monoclinic GdAu2(SO4)4 (C2/m) was studied in r2SCAN meta-GGA, where its sizes of spin moments (with spin-orbit coupling, Gd) equals 6.88 μB and its net spin moment (with spin-orbit coupling) equals 7.96 μB per formula unit. Within the RPA on formation and cohesion (on r²SCAN's orbitals), cubic KAlO2 is found to have a formation energy by the RPA of -2.79 eV per atom. In experiments on KAlO2 (Pbca), the formation enthalpy is -1141 kJ/mol (298 K). rhombohedral Ti4CN3 (R-3m) was studied in r2SCAN meta-GGA, where its colour CIELAB (L*) equals 61, its colour CIELAB (a*) equals 13, its colour CIELAB (b*) equals 3 and its colour CIELAB (C*) equals 13. cubic Fe4CoPd3 (Im-3m) was studied in r2SCAN meta-GGA, where its net magnetic moment equals 1.98 μB per atom. triclinic C21H18Si (P-1) was studied in HSE06 hybrid DFT, where its calculated least direct gap equals 4.98 eV and its calculated band gap with spin-orbit coupling equals 4.98 eV. Within r²SCANh, Y3IrO6 (R-3) is found to have a volume of 13.6 Å³ per atom. Within r²SCAN+rVV10 with HSE06 band edges, a film of tetragonal Ni3P (101) on orthorhombic AlTaO4 (010) (remark: this method failed a lab check: a barrier's change between two metals on one substrate) is found to have an electron barrier of 1.45 eV and a hole barrier of 3.53 eV. Ba3Ga2N4 (Pnna) was studied in r²SCAN with spin–orbit coupling, where its valence spin splitting equals 0.00 meV, its valence spin splitting coefficient α equals 0.00 eV Å, its conduction spin splitting equals 0.00 meV and its conduction spin splitting coefficient α equals 0.00 eV Å. Within r²SCAN+rVV10, trigonal KIn2AlCl6 (P-3m1) is found to have a field gradient Vzz (K) of -2.37 ×10²¹ V/m², a field gradient's asymmetry (K) of 0.00, a quadrupole coupling size (K) of 3.46 MHz, a highest NQR line (K) of 1.73 MHz, a field gradient Vzz (In) of -3.11 ×10²¹ V/m² and a field gradient's asymmetry (In) of 0.00. Within OFR2, a neutral Pt vacancy in W3Ru3Pt2 (Pmmm) (32-atom cell) is found to have a density of states within about 0.4 eV of the Fermi level of 0.700 states/eV per atom. rhombohedral MgPt3B (R-3m) was studied in r2SCAN meta-GGA, where its interband ε2 (0.5 eV) equals 53, its interband ε2 (0.75 eV) equals 35, its interband ε2 (1 eV) equals 24, its interband ε2 (1.25 eV) equals 22, its interband ε2 (1.5 eV) equals 22 and its interband ε2 (2 eV) equals 20. Ag4Au3Zn4 (Imm2) was studied in r2SCAN meta-GGA, where its electrons per atom (filled shells, Ag 4d) equals 9.9, its band centre from the Fermi level (filled shells, Ag 4d) equals -4.93 eV, its electrons per atom (filled shells, Au 5d) equals 9.8, its band centre from the Fermi level (filled shells, Au 5d) equals -4.81 eV, its electrons per atom (filled shells, Zn 3d) equals 10 and its band centre from the Fermi level (filled shells, Zn 3d) equals -7.67 eV.